Simulation summary

crystal  space group  method  volume of the conventional unit cell (Z = 4) [Å³]
LiZrIrSi  F-43m, no. 216  MACE-MPA-0 (machine-learned potential)  237.3